* Ag(BF4)Cl (P4/nmm): r²SCAN volume of the unit cell (Z = 2) 225.0 Å³
* PtAu (#166): BEEF-vdW volume of the conventional unit cell (hexagonal axes) 102.8 Å³, number of formula units Z 3
* byströmite (magnesium antimonate): r²SCAN cell volume 201.8 Å³, number of atoms in the cell 18
* Ni2AuSn4 (#166): optPBE-vdW cell volume V (hexagonal axes, Z = 3) 437.7 Å³, volume per atom 20.84 Å³
* AgAl5 (#164): PBEsol cell volume (6 atoms) 97.38 Å³, volume per atom 16.23 Å³
* In2GaP2As (#44): MACE-MPA-0 (machine-learned potential) cell volume V (Z = 2) 307.6 Å³
* UFe4C4 (#87): SevenNet-l3i5 (machine-learned potential) cell volume (18 atoms) 180.4 Å³
* PbSnSTe (#123): PBE cell volume V (4 atoms) 121.7 Å³, volume per atom 30.42 Å³
* B1 strontium monoxide: optB88-vdW volume of the conventional unit cell 138.9 Å³, number of atoms in the cell 8
* scandium(III) phosphate (#65): r²SCAN conventional cell volume (Z = 2) 114.5 Å³, volume per atom 9.538 Å³
* Cs4BiTaF12 (#164): PW91 volume of the conventional unit cell 401.4 Å³, number of atoms in the cell 18
* TlBe2NpCl8 (#148): r2SCAN+U volume of the unit cell (hexagonal axes, Z = 3) 919.1 Å³
* AlB4N4P (#160): HISS cell volume V (hexagonal axes, 30 atoms) 232.5 Å³, volume per atom 7.749 Å³
* LiLaSi2O6 (#15): r²SCAN unit cell volume 473.6 Å³, number of formula units Z 4
* Cu3AuI4 (#215): r²SCAN volume of the conventional unit cell 230.9 Å³, number of atoms in the cell 8
* Sn3SeTe2 (P-3m1): PBEsol cell volume V (Z = 1) 176.3 Å³, volume per atom 29.38 Å³